{"compound": "SnGe", "space_group": "No. 186", "method": "DFT (LDA)", "unit-cell volume [Å³]": 110.9, "number of formula units Z": 2}
{"compound": "LiBiBa6N2", "space_group": "No. 187", "method": "DFT-r2SCAN", "unit-cell volume (Z = 1) [Å³]": 366.0}